Simulation summary

[r2SCAN] BaFeN3 (space group Cmcm): antiferromagnetic ordering temperature = 1220 K, mean-field estimate of the ordering temperature = 2270 K, θ_CW = -614 K, bandwidth of the spin-wave dispersion = 669 meV, fastest spin-wave speed = 190 km/s, slowest spin-wave velocity v_sw = 28 km/s
[r2SCAN+rVV10] AuSbSe (space group Cm, No. 8): real part of the dielectric function at 633 nm = 2.5, ε_2 at 633 nm = 24
[r2SCAN+rVV10 with HSE06 band edges] MgHgTe2 (space group I-42d, No. 122), interstitial hydrogen, in the growth regime where the defect forms most readily: formation energy (charge +1, Fermi level at VBM) = 0.84 eV, formation energy (charge -1, Fermi level at VBM) = 3.02 eV
[r2SCAN] V4GaAlN2 (space group P-6m2), (10-11) surface, ending in Ga over V and N: workfunction = 4.01 eV
[HSE06+BSE] MgSiO3 post-perovskite (space group Cmcm), +3.38% shear strain between [010] and [100]: n_BSE(589 nm) = 1.850; vs measured: unstrained MgSiO3 (enstatite (orthorhombic)): refractive index = 1.65 (at 589 nm, single value)
[r2SCAN] Ba4PdRe2O12 (space group C2/m, No. 12): V_zz at the Re nucleus = -22.4 ×10²¹ V/m², η_Q(Re) = 0.04, Re quadrupolar coupling constant C_Q (absolute value) = 1053 MHz, highest-frequency Re NQR line = 316 MHz
[r2SCAN] Ti3TaC2N2 (space group R-3m, No. 166): density of states at the Fermi level = 0.35 per eV per atom
[r2SCAN shifted to the HSE06 gap] SrMgF4 (space group P21/c): refractive index n at 30° from [100] (λ = 589 nm) = 1.43, refractive index (589 nm, 35° from c) = 1.44, index of refraction for b-polarized light (589 nm) = 1.45
[r2SCAN+rVV10] C8H12Cd2O11 (space group P-1, No. 2): formation energy from the elements = -0.89 eV/atom
[r2SCAN] TiNbMn4 (space group R3m, No. 160): nearest-neighbour Mn–Mn distance = 2.42 Å, minimum titanium–manganese bond distance d_min = 2.80 Å, minimum niobium–manganese bond distance d_min = 2.82 Å
[r2SCAN+U] Sr3ScCrO6 (space group R-3c, No. 167): V_zz at the O nucleus = 2.44 ×10²¹ V/m², η_Q(O) = 0.36, O quadrupolar coupling constant C_Q (absolute value) = 1.51 MHz, highest-frequency O NQR line = 0.442 MHz
[r2SCAN] Nb4InC2P (space group P-6m2, No. 187): cell volume per atom = 14.8 Å3/atom
[r2SCAN+rVV10] Cs2AcScTe4 (space group P2/m, No. 10): energy above the hull (EAH) = 48 meV/atom, cohesive energy per atom = 4.04 eV/atom, crystal density = 5.34 g/cm3, ΔE_f with SOC = -1.579 eV/atom
[r2SCAN] GdNi4Si (space group Cmmm, No. 65): modulus of elasticity in shear = 75 GPa, E = 196 GPa
[r2SCAN+SOC] Ag2ZnSiTe4 (space group I-42m, No. 121) (remark: The undoped crystal's own electrons and holes change the coefficient by 10 μV/K or more up to 10¹⁸ per cm³ at 600 K and up to 10¹⁹ at 900 K, and the second set's often at heavier doping and lower temperature too. Those values, of which some even have their sign reversed, hang on the gap, and on giving electrons and holes the same relaxation time. r2SCAN usually makes a gap too narrow. HSE06 gives these bands a gap of 0.75 eV): intrinsic carrier concentration at 300 K = 3.1e+15 per cm³, intrinsic carrier concentration at 600 K = 4e+17 per cm³, intrinsic carrier concentration at 900 K = 3.6e+18 per cm³
[HSE06] Cd3S2Se (space group Cc, No. 9): formation energy from the elements = -0.75 eV/atom
[a learned potential] amorphous Ga15Sb9Ge5S71: density (d) = 3.035 g/cm3, atomic density = 38.225 atoms/nm³
[HSE06] Y3PdIn5 (space group P-62m, No. 189): bulk elastic modulus = 76 GPa
[r2SCAN] MgZrZn4 (space group P6/mmm) (remark: metallic, and in good metals electrons carry most of the heat): B/G ratio = 1.53, longitudinal wave speed c_L = 4.90 km/s, transverse sound velocity = 2.89 km/s, Debye velocity = 3.20 km/s, Debye characteristic temperature = 373 K, minimum phonon thermal conductivity = 0.91 W m⁻¹ K⁻¹
[r2SCAN] TiMn5Rh6 (space group Cmmm, No. 65): cell volume per atom = 14.1 Å3/atom
[r2SCAN] Ta5NbRh2 (space group P-4m2, No. 115) (remark: metallic, and in good metals electrons carry most of the heat): PBEsol Wiedemann-Franz electronic thermal conductivity κ_el at 300 K = 25 W m⁻¹ K⁻¹, B/G ratio = 2.05, longitudinal wave speed c_L = 5.12 km/s, transverse sound velocity = 2.79 km/s, Debye velocity = 3.11 km/s, Debye characteristic temperature = 360 K, minimum phonon thermal conductivity = 0.90 W m⁻¹ K⁻¹
[r2SCAN+rVV10] Pnma PdSi(101) on R3m BaTiO3(11-20) (remark: this method failed a lab check: work of separation): work of interfacial separation = 0.925 J/m²
[r2SCAN+rVV10] orthorhombic Sc2S3(001) with a rhombohedral SnSb2Te4(0001) overlayer: work of interfacial separation = 0.38 J/m², shortest nearest-neighbor distance across the interface = 3.17 Å, potential step due to the interface dipole = -0.32 eV
[r2SCAN+U+rVV10] Cs3SrCr2Br9 (space group P-3m1, No. 164): plasma energy = 0.40 eV, rms Fermi velocity ⟨v_F²⟩^(1/2) = 1.92 ×10⁵ m/s, ρλ = 635 ×10⁻¹⁶ Ω m², smallest principal plasma frequency = 0.17 eV, largest principal value of ω_p = 0.47 eV, ρ × λ (best axis) = 455 ×10⁻¹⁶ Ω m²
[r2SCAN] Hf2Pt (space group I4/mmm, No. 139): real part of the dielectric function at 633 nm = 0.38, ε_2 at 633 nm = 27
[r2SCAN with HSE06 band edges] Pb2(SO4)F2 (space group C2/c, No. 15), vacant oxygen site, Wyckoff site 8f, x = -0.01, y = 0.26, z = 0.61, optimal growth conditions for forming this defect (remark: further charges may be stable): formation energy (charge +2, Fermi level at VBM) = -2.20 eV, formation energy (charge +1, Fermi level at VBM) = -0.44 eV, formation energy (charge 0, Fermi level at VBM) = 0.74 eV
[HSE06] MgZrAl, thin (10-10)-oriented layer, slab thickness of about 14 Å, surface indexed in the ordered cell: workfunction = 3.96 eV
[r2SCAN] Pd14AlSn (space group P4/mmm, No. 123) (remark: metallic, and in good metals electrons carry most of the heat): B/G ratio = 3.96, longitudinal wave speed c_L = 4.62 km/s, transverse sound velocity = 2.01 km/s, Debye velocity = 2.27 km/s, Debye characteristic temperature = 273 K, minimum phonon thermal conductivity = 0.79 W m⁻¹ K⁻¹
[r2SCAN] Mg in place of Ge or Si at the interface of Ge on Si(111), 1.95×10¹⁴ per cm²: relative energy when substituting for Si in the bulk-like region of Si (main interface site = 0) = 0.96 eV, relative energy ΔE (Si site, Si atomic layer 6, main interface site = 0) = 0.97 eV, energy difference ΔE (substitutional site in the 3rd Si atomic plane minus main interfacial site) = 0.90 eV, ΔE (substituting for Si in Si atomic layer 2, relative to the main interface site) = 0.89 eV, energy on the substitutional site in the first atomic layer of Si relative to the main interface site = 0.69 eV, energy on the substitutional site in the first atomic layer of Ge relative to the main interface site = 0.17 eV
[HSE06+SOC] CuGaTeSe (space group I212121, No. 24), n-type carriers: peak thermoelectric power factor per relaxation time at 300 K for a thermopower magnitude of 100 μV/K or more = 1.3 ×10¹⁰ W/(m K² s), peak thermoelectric power factor per relaxation time at 600 K for a thermopower magnitude of 100 μV/K or more = 7.6 ×10¹⁰ W/(m K² s), peak thermoelectric power factor per relaxation time at 900 K for a thermopower magnitude of 100 μV/K or more = 25 ×10¹⁰ W/(m K² s)
[r2SCAN] MoGaB (space group Cmcm, No. 63): ħω_p (intraband, unscreened) = 3.31 eV, minimum Drude plasma frequency over polarization directions = 2.32 eV, lowest plasmon frequency = 21.33 eV, solar absorptance α_s (opaque) = 51 %, visible transmittance T_vis at a film thickness of 10 nm = 23 %, hyperbolic bandwidth = 0.00 eV
[r2SCAN] CsAg2HfF8 (space group C2/m, No. 12): electron band mass = 15.00 mₑ